Calculated properties

vdW-DF-C09 gives LiFe3C (space group Pm-3m) a total spin moment of 5.00 μB/formula unit.
LDA (VWN) predicts that NiO (space group R-3m) has a total magnetic moment of 0.00 μB/formula unit.
DFT (r2SCAN) predicts that TiNb2Zn (space group P42/mmc) has a net magnetisation of 0.00 μB per formula unit.
DFT-LDA gives FePt2Ni (space group P4/mmm) a net magnetisation of 4.57 μB per formula unit.